According to r2SCAN+rVV10, orthorhombic H1 Sr1 Zn1 in Pnma, No. 62 has a cell volume (Z = 4) of 245.3 Å³ and a volume per atom of 20.44 Å³. According to r2SCAN+rVV10, rhombohedral Ag1 Ba8 Rh3 in R-3m, No. 166 has a unit-cell volume (hexagonal axes) of 1538 Å³ and a number of atoms in the cell of 36. At the MACE-MPA-0+D3(BJ) (machine-learned potential) level, hexagonal Al1 Bi2 O6 Sc1 in P-6m2, No. 187 shows a conventional cell volume (10 atoms) of 137.1 Å³. At the r²SCAN level, Pd5TlAs in P4/mmm shows a unit cell volume (7 atoms) of 115.6 Å³ and a volume per atom of 16.51 Å³. According to revTPSS, SrB6 in Pm-3m has a unit cell volume of 72.94 Å³ and a number of atoms in the cell of 7. At the r2SCAN+rVV10 level, rhombohedral Br8 Li1 Sc3 in R-3m, No. 166 shows a cell volume V (hexagonal axes, Z = 3) of 961.9 Å³. At the PBEsol level, tetragonal KFeF3 (potassium iron(II) fluoride) in I4/mcm, No. 140 shows a unit cell volume (Z = 4) of 272.5 Å³. At the PBE level, Ca8ZnCdO10 in R-3m shows a volume of the unit cell (hexagonal axes) of 819.6 Å³ and a number of atoms in the cell of 60. At the PBEsol level, MoSi2-type AlAu2 in I4/mmm, No. 139 shows a conventional cell volume (Z = 2) of 97.76 Å³. At the r²SCAN level, Ba3Ta5O15 in P4/mbm shows a unit cell volume (46 atoms) of 635.7 Å³. According to r2SCAN+D3(BJ), triclinic ordered Cd0.375Hg0.625O in P1, No. 1 has a unit cell volume (16 atoms) of 233.9 Å³. According to PBEsol, hexagonal YCl3 (yttrium chloride) in P6_3/m, No. 176 has a unit-cell volume (8 atoms) of 184.1 Å³ and a volume per atom of 23.02 Å³.